compound	space group	case	experiment	theory	remark	result
cubic WFeSr₂O₆	Fm3̄m	AFM, alternating (001) planes	-	PBEsol	-	density 7.167 g/cm³; mean distance to the nearest neighbour 2.100 Å
orthorhombic Al₂GeSe₄	Cccm	-	-	r2SCAN	-	density 4.34 g/cm³
monoclinic vaterite (CaCO₃)	C2/c	-	CaCO3 (R-3c): cohesive energy 2850 kJ/mol (standard enthalpy of atomization); CaCO3 (calcite, R-3c): density 2.72 g/cm³	r2SCAN	-	density 2.66 g/cm³; energy above competing phases 7 meV/atom; cohesive energy 6.07 eV/atom
glassy Ge₁₈S₂₆Se₂₉Te₂₇	-	-	-	r²SCAN+rVV10	a learned potential made the glass	density 4.20 g/cm³
double perovskite OsNiCa₂O₆	-	-	-	r²SCAN+U	-	density 6.22 g/cm³
NaCaPO4	Cmcm	-	NaCaPO4 (buchwaldite): density 3.21 g/cm³	r²SCAN+U	-	density 2.99 g/cm³
tetragonal BeMnCaP₂	P4/nmm	-	-	r2SCAN	-	density 3.22 g/cm³; energy above competing phases 101 meV/atom; cohesive energy 4.00 eV/atom
Aurivillius-phase Ta₂Bi₂BaO₉	I4/mmm	-	-	r2SCAN	-	density 9.18 g/cm³; energy above competing phases 17 meV/atom; cohesive energy 5.99 eV/atom
melt-quenched amorphous Fe₈₇P₁₃	-	-	-	r2SCAN	a learned potential made the glass	density 7.274 g/cm³; mean coordination 12.443; mean bond length 2.579 Å; formation energy -0.028 eV/atom
monoclinic HfSc₂N	C2/m	-	-	r2SCAN	-	density 6.56 g/cm³; energy above competing phases 155 meV/atom; cohesive energy 5.75 eV/atom; states at Fermi level 0.87 per eV per atom
K2Pb2O3	I213	-	density 5.98 g/cm³ (cubic)	r²SCAN+rVV10	-	density 6.17 g/cm³; energy above competing phases -56 meV/atom; cohesive energy 3.82 eV/atom
tetragonal In₄AuCu	I422	-	-	r2SCAN	-	density 9.529 g/cm³; mean distance to the nearest neighbour 2.842 Å; mean distance from Au to its 10 nearest neighbours 2.865 Å; mean distance from Cu to its 10 nearest neighbours 2.865 Å
CuAlBPN4	I-4	-	-	r²SCAN+rVV10	-	density 4.58 g/cm³; energy above competing phases 116 meV/atom; cohesive energy 5.46 eV/atom
AgO	C2/c	-	AgO (P21/c): density 7.4 g/cm³ (pycnometer)	PBEsol	-	density 7.01 g/cm³; energy above competing phases 47 meV/atom; states at Fermi level 0.11 per eV per atom
orthorhombic PtTm₄Ge₃	Pmm2	-	-	r2SCAN	-	density 10.44 g/cm³; energy above competing phases 30 meV/atom; states at Fermi level 0.54 per eV per atom
barite-type CaSO₄	-	-	CaSO4 (CaSO4 II (anhydrite), Cmcm): density 2.96 g/cm³	r2SCAN	-	density 3.20 g/cm³
glassy Ge₂₈Sn₁₁Te₆₁	-	-	-	r²SCAN+rVV10	a learned potential made the glass	density 5.605 g/cm³; Young's modulus 24.404 GPa; mean coordination 2.810; mean bond length 2.774 Å; formation energy 0.007 eV/atom
triclinic Pt₃Se₂	P1̄	-	-	r²SCAN+rVV10	-	density 13.58 g/cm³; energy above competing phases 9 meV/atom; cohesive energy 5.07 eV/atom; states at Fermi level 0.34 per eV per atom
tetragonal PtMn₃H	P4̄m2	-	-	r2SCAN	-	density 10.01 g/cm³; energy above competing phases 14 meV/atom; cohesive energy 3.91 eV/atom; states at Fermi level 0.48 per eV per atom
tetragonal ordered Cs₂Te₀.₅S₀.₅	I4̄m2	-	-	r²SCAN+rVV10	-	density 2.64 g/cm³; energy above competing phases 211 meV/atom; cohesive energy 2.51 eV/atom
tetragonal Be₂CuBS₄	I4̄	-	-	r²SCAN+rVV10	-	density 3.22 g/cm³; energy above competing phases 40 meV/atom; cohesive energy 4.61 eV/atom
tetragonal V₂O₅	P4/n	-	V2O5 (Pmmn): cohesive energy 5.6292 eV per atom (0 K); V2O5 (orthorhombic, Pmmn): density 3.35 g/cm³	r2SCAN	-	density 3.37 g/cm³; energy above competing phases 32 meV/atom; cohesive energy 5.79 eV/atom
rhombohedral TmSm₃O₆	R3̄	-	-	HSE06	-	density 7.58 g/cm³; energy above competing phases -2 meV/atom
triclinic Hf₃Lu₄O₁₂	P1̄	-	-	r2SCAN	-	density 9.94 g/cm³; energy above competing phases -15 meV/atom; cohesive energy 7.56 eV/atom
triclinic IrSc₂O₅	P1	-	-	r2SCAN	-	density 6.54 g/cm³; energy above competing phases 87 meV/atom; cohesive energy 6.35 eV/atom; states at Fermi level 0.13 per eV per atom
trigonal Y₂O₂Se	P3̄m1	-	-	r²SCAN+rVV10	-	density 5.59 g/cm³; energy above competing phases -96 meV/atom; cohesive energy 6.89 eV/atom
Zr8W	I4/mmm	-	-	PBEsol	-	density 7.954 g/cm³; mean distance to the nearest neighbour 2.932 Å; lattice constant a 10.68 Å; lattice constant c 3.344 Å; mean distance from the Zr site to its first shell of neighbours 3.174 Å
NbRhPb	F-43m	-	-	r2SCAN	-	density 10.95 g/cm³; mean distance to the nearest neighbour 2.708 Å; lattice constant a 6.253 Å; mean distance from the Pb site to its 4 nearest neighbours 2.708 Å
orthorhombic SbAsF₆OHCl₃	Pnma	-	-	r²SCAN+rVV10	-	density 3.20 g/cm³; energy above competing phases 53 meV/atom; cohesive energy 3.29 eV/atom
orthorhombic Al₂La	Cmmm	-	Al2La (Fd-3m): density 4.74 g/cm³ (X-ray density)	r2SCAN	-	density 4.15 g/cm³; energy above competing phases 30 meV/atom; cohesive energy 4.22 eV/atom; states at Fermi level 0.57 per eV per atom
rhombohedral SnHfO₃	R3̄	-	-	r2SCAN	-	density 6.36 g/cm³; energy above competing phases 119 meV/atom; cohesive energy 6.35 eV/atom
monoclinic In₂TeSe₄	C2/m	-	-	r²SCAN+rVV10	-	density 5.57 g/cm³; energy above competing phases 16 meV/atom; cohesive energy 3.13 eV/atom